Q: What does r²SCAN give for AgBiW2O8 (C2/m) (remark: has imaginary modes)?
A: The static dielectric constant is 40.1.

Task: estimate the r2SCAN+D4 result for Na1 P2 Rb1 Zn2 (P4mm) (remark: doubtful).
Answer: static dielectric constant 14.4

Q: What does r²SCAN give for N2 O6 Sr1 (Fdd2)?
A: The static dielectric constant is 9.2.
As measured, N2 O6 Sr1 (phase not stated) has a static permittivity of 5.33 (292 K, at 0.2 MHz).

Task: estimate the r2SCAN+U and HSE06 result for Ca1 O2 V1 (R-3m).
Answer: static dielectric constant 9.8